Simulation summary

[r²SCAN+rVV10] C20H28Cu3N4O16 (P-1, triclinic): unit cell volume = 657.5 Å³, number of formula units Z = 1, volume per atom = 9.260 Å³
[DFT-r2SCAN] Zr-V-Mn compound ZrV2Mn (P4/mmm, tetragonal): unit cell volume = 59.11 Å³, number of formula units Z = 1, volume per atom = 14.78 Å³
[DFT-PBEsol] Pd-Cu-Sn-Bi compound PdCuSnBi (P3m1, trigonal): unit cell volume (Z = 1) = 81.27 Å³
[DFT-r2SCAN] Hf-Co-In compound Hf2CoIn (Fm-3m, cubic): unit cell volume = 301.1 Å³, number of atoms in the cell = 16, volume per atom = 18.82 Å³
[DFT (LDA)] rock-salt SrS (Fm-3m, cubic): unit cell volume (8 atoms) = 207.0 Å³
[SCAN] Bi1 N1 Nd4 O1 Sn1 (Pmn2_1, orthorhombic): unit cell volume (Z = 2) = 440.6 Å³
[AM05] Ca-Pd-Al compound CaPdAl (P4/nmm, tetragonal): unit cell volume (Z = 2) = 125.6 Å³
[optB86b-vdW] niobium platinum telluride Nb2PtTe6 (C2/m, monoclinic): unit cell volume (18 atoms) = 483.1 Å³
[PET-OMat-S+D3(BJ) (machine-learned potential)] barium beryllium selenide BaBeSe2 (P3m1, trigonal): unit cell volume (Z = 1) = 113.6 Å³
[AM05] Y-Cd-Al compound YCdAl4 (F-43m, cubic): unit cell volume (24 atoms) = 466.1 Å³
[DFT-PBE] In3 N1 P2 (P3m1, trigonal): unit cell volume = 137.0 Å³, number of formula units Z = 1
[MACE-MPA-0 (machine-learned potential)] indium niobium oxide InNbO4 (I-4m2, tetragonal): unit cell volume (Z = 2) = 175.0 Å³
[DFT-PBE] HfMoO5 (Pm): unit cell volume (Z = 1) = 97.49 Å³
[r²SCAN+rVV10] Al1 B4 Cd4 Cr1 F27 O1 (P1, triclinic): unit cell volume (38 atoms) = 444.6 Å³
[DFT-PBE] Na1 O6 Sc1 Se2 (Pnma, orthorhombic): unit cell volume = 604.0 Å³, number of formula units Z = 4, volume per atom = 15.10 Å³
[DFT-HSE06] Nb-Mo-Al compound Nb2MoAl (P4_2/mmc, tetragonal): unit cell volume = 131.0 Å³, number of formula units Z = 2
[HSE12s] As1 Na4 P1 Rb2 (Pmm2, orthorhombic): unit cell volume = 246.7 Å³, number of formula units Z = 1
[DFT-PBEsol] Li-Nb-Pt compound LiNbPt2 (P4/mmm, tetragonal): unit cell volume = 56.61 Å³, number of formula units Z = 1, volume per atom = 14.15 Å³
[DFT-r2SCAN] FeB-type HfSi (Pnma): unit cell volume (Z = 4) = 135.1 Å³
[DFT-r2SCAN] Cd1 Ge1 S1 Te1 (R3m, rhombohedral): unit cell volume (hexagonal axes) = 305.3 Å³, number of formula units Z = 3, volume per atom = 25.44 Å³
[DFT-PBE] cesium manganese sulfide Cs2MnS2 (Ibam, orthorhombic): unit cell volume (20 atoms) = 665.6 Å³, volume per atom = 33.28 Å³
[r²SCAN+D3] LuSb3F12 (Cm): unit cell volume = 464.0 Å³, number of atoms in the cell = 32, volume per atom = 14.50 Å³
[DFT-PBE] barium lead zirconium oxide BaPbZr2O6 (P4/mmm, tetragonal): unit cell volume = 149.4 Å³, number of formula units Z = 1
[DFT-r2SCAN] cesium lutetium oxide CsLuO2 (R3, rhombohedral): unit cell volume (hexagonal axes) = 917.6 Å³, number of atoms in the cell = 36